First-principles data

Compound, Symmetry, Theory, Remark, Result
InGa3AlSb5, R3m, r²SCAN, -, cell volume (hexagonal axes) 906.6 Å³; number of atoms in the cell 30
AuIn2Ni3, P6/mmm, r²SCAN+SOC, -, unit cell volume (6 atoms) 99.39 Å³
Cd2SeTe, P3m1, PET-OMAD-S (machine-learned potential), -, unit cell volume (4 atoms) 124.5 Å³
SnGeS2, P1, rev-vdW-DF2, -, unit cell volume 364.4 Å³; number of formula units Z 4; volume per atom 22.77 Å³
Ni3Fe7, C2/m, r²SCAN, -, conventional cell volume (20 atoms) 230.4 Å³
InBa2AsO6, Fm-3m, OFR2, -, volume of the unit cell 524.9 Å³; number of formula units Z 4
lanthanum silver oxysulfide, P3m1, MACE-MPA-0 (machine-learned potential), -, unit cell volume (Z = 1) 88.90 Å³
FeOCl, I4/m, r²SCAN+rVV10, -, conventional cell volume (Z = 8) 375.4 Å³
Ag3AuS2, R-3m, LDA, doubtful: it relaxed to a cell whose proportions differ from the given one's by over 8%, "cell volume V (hexagonal axes, 18 atoms) 425.6 Å³"
Tb3NdCe2N6, C2/m, r²SCAN, -, unit cell volume 377.3 Å³; number of formula units Z 2
Ga7Sc23Pt2O48, P1, HSE06, -, unit-cell volume (Z = 1) 916.0 Å³
Zn4MgO5, P3m1, PET-OMat-S (machine-learned potential), -, volume of the unit cell 247.5 Å³; number of formula units Z 2; volume per atom 12.38 Å³
NbWMo2, Fm-3m, revTPSS, -, unit-cell volume (16 atoms) 256.5 Å³
Ag2BaSe2, I4_1/amd, vdW-DF-cx, -, conventional cell volume 565.5 Å³; number of atoms in the cell 20
SrHI3O9, P2_1/c, PBE, -, cell volume V 901.0 Å³; number of formula units Z 4
Ta2ZnBr5Cl, Cm, r²SCAN+D3(BJ), -, volume of the unit cell 425.5 Å³; number of formula units Z 2
Al2Au5SrAs, P4/mmm, r²SCAN, -, unit-cell volume (Z = 1) 207.5 Å³
Pd5Sb2, P6_3cm, r²SCAN, -, conventional cell volume 712.7 Å³; number of atoms in the cell 42; volume per atom 16.97 Å³
PtCu, Pmma, HSE06, -, cell volume V (4 atoms) 54.40 Å³
Ga4AsP3, P-43m, PBEsol, -, volume of the unit cell 165.5 Å³; number of atoms in the cell 8; volume per atom 20.69 Å³
ZrHfSe4, R-3m, PET-OMat-S (machine-learned potential), -, "unit cell volume (hexagonal axes, 18 atoms) 400.9 Å³"
Bi4O9B2, P2_1/c, PBEsol, -, cell volume (60 atoms) 807.0 Å³
Pb4SiGe3, P3m1, PET-OMAD-S (machine-learned potential), -, volume of the unit cell 249.2 Å³; number of formula units Z 1
magnesium oxide, -, r²SCAN+D3(BJ), -, volume of the conventional unit cell 72.76 Å³; number of atoms in the cell 8; volume per atom 9.095 Å³
CuRuTa2, P4mm, PBEsol, -, unit cell volume 60.35 Å³; number of atoms in the cell 4
double perovskite barium gadolinium tantalate, I4/m, r²SCAN, -, conventional cell volume 307.4 Å³; number of atoms in the cell 20; volume per atom 15.37 Å³
β-lead(II) oxide, Pbcm, HSEsol, -, unit-cell volume 156.5 Å³; number of formula units Z 4
Co4CuFeSc2C2, I4/mmm, SevenNet-l3i5 (machine-learned potential), -, volume of the conventional unit cell 226.6 Å³; number of formula units Z 2
Bi3La4Te, P2/c, PET-OMAD-S (machine-learned potential), doubtful: it relaxed to a cell whose proportions differ from the given one's by over 8%, cell volume V (Z = 2) 559.1 Å³
Ru4FeHfGe2, R-3m, r²SCAN+rVV10, -, "unit cell volume (hexagonal axes, 24 atoms) 336.0 Å³; volume per atom 14.00 Å³"
NbTaSc2N4, P-6m2, PET-MAD-S 1.6 (machine-learned potential), -, cell volume V 86.04 Å³; number of formula units Z 1
Cu3Li5Te4, P-43m, r²SCAN+rVV10, -, unit cell volume (Z = 1) 229.7 Å³; volume per atom 19.14 Å³